Calculated properties

crystal, space group, functional, result
HfNb3Zn, P4mm, DFT (r2SCAN), unit cell volume 179.7 Å³; number of atoms in the cell 10; volume per atom 17.97 Å³
antiperovskite Sc3TlC, -, WC, volume of the unit cell 91.38 Å³; number of formula units Z 1
monoclinic MoTaO4, "P2/m, monoclinic", rev-vdW-DF2, conventional cell volume 77.26 Å³; number of formula units Z 1
monoclinic Pt3TiTeSe7, "Cm, monoclinic", rev-vdW-DF2, unit cell volume (24 atoms) 531.4 Å³